Calculated properties

crystal, symmetry, case, functional, result
cubic Au₄Al, "P2₁3, #198", -, r²SCAN, mean Bader basin volume (Au) 19.7 Å³; mean Bader basin volume (Al) 6.3 Å³
hexagonal LaCo₃Ga₂, "P6/mmm, #191", -, r²SCAN, field gradient Vzz (Ga) -9.06 ×10²¹ V/m²; field gradient's asymmetry (Ga) 0.83; quadrupole coupling size (Ga) 37.5 MHz; highest NQR line (Ga) 20.8 MHz
cubic UTl₃, "Pm3̄m, #221", -, r²SCAN, "sizes of spin moments (with spin-orbit coupling, U) 2.57 μB"
InGaSSe, Pmn21, "(100) surface, 3.9 Å film", HSE06+D3(BJ), surface electron affinity 4.18 eV